crystal  space group  functional  unit cell volume (Z = 2) [Å³]
Ba3Y2O5F2  I4/mmm  DFT (PBEsol)  427.5